manganese aluminum telluride MnAlTe4 (P2/m, no. 10) / r2SCAN+rVV10 / area-normalized exfoliation energy 19.9 meV Å⁻² / exfoliation energy 86 meV/atom / interlayer binding energy for an energetically more favourable stacking 22.1 meV Å⁻² / monolayer DOS at EF 0.29 per eV per atom / work function of the layer 5.34 eV
CuNb2Te4 (P3m1) / r2SCAN+rVV10 / area-normalized exfoliation energy 25.6 meV Å⁻² / exfoliation energy 45 meV/atom / interlayer binding energy for an energetically more favourable stacking 26.8 meV Å⁻² / monolayer DOS at EF 0.48 per eV per atom / ΔV_vac across the monolayer 0.18 eV
LaO4N (Pcca, no. 54) / r2SCAN+rVV10 / area-normalized exfoliation energy 29.7 meV Å⁻² / exfoliation energy 42 meV/atom / ionisation energy of the monolayer 8.41 eV / monolayer EA 4.61 eV
chromium tantalum fluoride CrTa2F12 (P-1, no. 2) / r2SCAN+U+rVV10 / area-normalized exfoliation energy 17.3 meV Å⁻² / exfoliation energy 28 meV/atom / ionisation energy of the monolayer 6.11 eV
NaH2SI (Pmma) / r2SCAN+rVV10 / area-normalized exfoliation energy 21.5 meV Å⁻² / exfoliation energy 76 meV/atom / ionisation energy of the monolayer 5.29 eV / monolayer EA 1.35 eV
yttrium neptunium chloride YNpCl6 (C2, no. 5) / r2SCAN+rVV10 / area-normalized exfoliation energy 9.3 meV Å⁻² / exfoliation energy 50 meV/atom / ionisation energy of the monolayer 5.79 eV / monolayer EA 3.90 eV
1T-HfS2, orbitals: Hf S / r2SCAN+D3 / area-normalized exfoliation energy 20.5 meV Å⁻² / Hf s-orbital character of the VBM in the freestanding monolayer 0.00 % / Hf d-projected weight of the highest occupied states in a free-standing layer 0.00 % / S s-orbital character of the VBM in the freestanding monolayer 0.00 % / S p-projected share of the highest occupied states of the isolated monolayer 98 % / monolayer CBM Hf(s) fraction 3 %
LaAsO3 (R-3m) / r2SCAN+rVV10 / area-normalized exfoliation energy 18.1 meV Å⁻² / exfoliation energy 63 meV/atom / ionisation energy of the monolayer 6.12 eV / monolayer EA 1.75 eV
3R-NbS2 (R3m) / r2SCAN+rVV10 / area-normalized exfoliation energy 22.29 meV Å⁻²